DFT results

r2SCAN run on Ga2Al2N3P (space group R3m) finished: unit cell volume (hexagonal axes, Z = 3) = 308.1 Å³
HSE06 run on Ga2AlIn2As5 (space group R3m) finished: unit cell volume (hexagonal axes) = 753.4 Å³, number of formula units Z = 3